Calculated properties

1. Cu$_{3}$O$_{4}$ (P2$_{1}$/c), temperature: 300: Boltzmann equation in PET-MAD, on a structure that the potential relaxed and DFT didn't average κ$_{L}$ at 300 K (MLIP, BTE) 32.09 W/m·K, lattice thermal conductivity along the most conductive direction at 300 K from the Boltzmann transport equation with a machine-learned potential 40.39 W/m·K, lowest principal lattice thermal conductivity (LTC) at 300 K from a phonon BTE calculation with a machine learning potential (MLP) 18.17 W/m·K, max-to-min anisotropy ratio of the phonon thermal conductivity at 300 K from BTE calculations with a machine-learned force field 2.22, direction-averaged LTC in the isotopically pure limit at 300 K (MLP-based phonon BTE) 33.31 W/m·K, average phonon broadening relative to mode frequency at 300 K from the BTE with a machine-learning force field 0.54 %